Ca2CdC3N6 in C2/m by rev-vdW-DF2 -> volume of the unit cell 341.4 Å³, number of atoms in the cell 24